trigonal N3TaV2 in P-3m1, trigonal / PBEsol / volume of the unit cell: 55.15 Å³ / number of formula units Z: 1 / volume per atom: 9.192 Å³
hexagonal Ga4Ti5 in P63/mcm, hexagonal / PET-MAD-S 1.6 (machine-learned potential) / volume of the unit cell (Z = 2): 285.5 Å³
triclinic NiO3V in P-1, triclinic / r2SCAN+U / volume of the unit cell: 98.40 Å³ / number of formula units Z: 2
tetragonal Ag2BeGeS4 in I-4, tetragonal / r2SCAN / volume of the unit cell (16 atoms): 316.2 Å³ / volume per atom: 19.76 Å³
RhSn2 in Fm-3m / WC / volume of the unit cell: 254.4 Å³ / number of formula units Z: 4
hexagonal Pt2Re3V3 in P-6m2, hexagonal / PET-OMat-S (machine-learned potential) / volume of the unit cell: 116.7 Å³ / number of atoms in the cell: 8
Ba6Pt2Br3Cl in C2/m / r2SCAN+rVV10 / volume of the unit cell: 854.9 Å³ / number of formula units Z: 2 / volume per atom: 35.62 Å³
sphalerite-type cadmium selenide / r2SCAN / volume of the unit cell (Z = 4): 230.7 Å³ / volume per atom: 28.84 Å³
rhombohedral dibarium nitride in R-3m, rhombohedral / PBE / volume of the unit cell (hexagonal axes): 304.5 Å³ / number of formula units Z: 3
monoclinic ordered Cd0.4Hg0.6S0.2Te0.8 in Cm, monoclinic / Stillinger-Weber (force field) / volume of the unit cell (20 atoms): 636.0 Å³
monoclinic Cu3Ni2 in C2/m, monoclinic / EAM (force field) / volume of the unit cell (Z = 2): 116.3 Å³
vacancy-ordered double perovskite cesium hexabromoplatinate / AM05 / volume of the unit cell (36 atoms): 1199 Å³